DFT results

| compound | symmetry | case | method | static dielectric constant used in AMSET | polar phonon effective energy ħω_eff [meV] |
|---|---|---|---|---|---|
| YHTe | P-6m2 | temperature: 300, bands: hse06, carriers: electrons, doping: 19 | phonons at Γ and the response to a field (r2SCAN) | 15.6 | 40 |
| RbBrCl | I4/mmm, No. 139 | - | phonons at Γ and the response to a field (r2SCAN+rVV10) | 8.3 | 17 |
| MgSb<sub>2</sub>I<sub>2</sub> | R-3m, No. 166 | temperature: 300, bands: hse06, carriers: holes, doping: 19 | phonons at Γ and the response to a field (r2SCAN+rVV10) | 8.7 | 23 |
| NaAlS<sub>2</sub> | R-3m, No. 166 | temperature: 300, bands: hse06, carriers: holes, doping: 19 | phonons at Γ and the response to a field (r2SCAN) | 11.1 | 48 |
| PbICl | Pnma, No. 62 | temperature: 300, bands: hse06, carriers: holes, doping: 19 | phonons at Γ and the response to a field (r2SCAN+rVV10) | 67.9 | 17 |
| TlInSe<sub>2</sub> | R3m, No. 160 | temperature: 600, carriers: electrons, doping: 19 | phonons at Γ and the response to a field (r2SCAN+rVV10) | 32.0 | 19 |
| tetragonal PbTiO<sub>3</sub> | P4mm, No. 99 | temperature: 300, carriers: holes, doping: 19 | phonons at Γ and the response to a field (r2SCAN+rVV10) | 69.0 | 62 |
| PbGeTe<sub>2</sub> | R3m, No. 160 | temperature: 300, carriers: holes, doping: 19 | phonons at Γ and the response to a field (r2SCAN+rVV10) | 194.6 | 17 |
| Ga<sub>2</sub>GeI<sub>2</sub> | I-4m2, No. 119 | temperature: 300, bands: hse06, carriers: holes, doping: 19 | phonons at Γ and the response to a field (r2SCAN+rVV10) | 10.3 | 16 |
| LuCuCd2Se4 | R3m | - | phonons at Γ and the response to a field (r2SCAN+rVV10) | 12.6 | 23 |
| PtI<sub>2</sub> | C2/m, No. 12 | temperature: 300, carriers: electrons, doping: 19 | phonons at Γ and the response to a field (r2SCAN+D4) | 6.6 | 15 |
| ZnBeI4 | I-4 | temperature: 300, bands: hse06, carriers: holes, doping: 19 | phonons at Γ and the response to a field (r2SCAN+rVV10) | 5.9 | 24 |